Simulation summary

PBEsol predicts that rhombohedral K3TiCl6 [No. 148] has a cell volume (hexagonal axes, Z = 3) of 861.1 Å³.
optB88-vdW predicts that caesium silver antimony chloride double perovskite [No. 225] has a volume of the unit cell of 1224 Å³, a number of formula units Z of 4 and a volume per atom of 30.60 Å³.
PET-OMat-S (machine-learned potential) predicts that L1₀-ordered AuAg has a unit cell volume (2 atoms) of 35.61 Å³ and a volume per atom of 17.80 Å³.
r2SCAN predicts that tetragonal BaSc4Au3Sb [No. 129] has a unit-cell volume of 436.9 Å³ and a number of formula units Z of 2.
r2SCAN predicts that cubic NbCo5 [No. 216] has a volume of the conventional unit cell (Z = 4) of 287.8 Å³.
rigid-ion Morse (force field) predicts that orthorhombic lithium metastannate [No. 65] has a cell volume (Z = 2) of 125.4 Å³.
r2SCAN gives thortveitite-type scandium pyrosilicate a unit cell volume (22 atoms) of 253.0 Å³ and a volume per atom of 11.50 Å³.
HSE06 predicts that tetragonal Sr2Pd3CuBi4 [No. 115] has a cell volume V (Z = 1) of 253.4 Å³ and a volume per atom of 25.34 Å³.
PBE predicts that CrB-type strontium monosilicide has a volume of the conventional unit cell of 222.2 Å³ and a number of atoms in the cell of 8.
PBEsol predicts that monoclinic ZnSnAsP [No. 9] has a unit cell volume of 377.4 Å³ and a number of atoms in the cell of 16.
r²SCAN+rVV10 predicts that tetragonal CdZnSn2Sb4 [No. 121] has a cell volume V (16 atoms) of 522.2 Å³.
SevenNet-0 (machine-learned potential) predicts that tetragonal Sc2O2Te [No. 139] has a volume of the unit cell of 165.8 Å³, a number of atoms in the cell of 10 and a volume per atom of 16.58 Å³.
PET-OMat-S (machine-learned potential) gives tetragonal RbSn2PCl6 [No. 123] a conventional cell volume (Z = 1) of 320.4 Å³.
r²SCAN+rVV10 gives orthorhombic HfGeTe3 [No. 62] a unit cell volume of 632.8 Å³ and a number of atoms in the cell of 20.
HSE06 predicts that tetragonal Cs3SO4F [No. 140] has a cell volume of 786.1 Å³ and a number of formula units Z of 4.
Stillinger-Weber (force field) predicts that orthorhombic Cd3ZnSe4 [No. 25] has a volume of the conventional unit cell (8 atoms) of 211.0 Å³.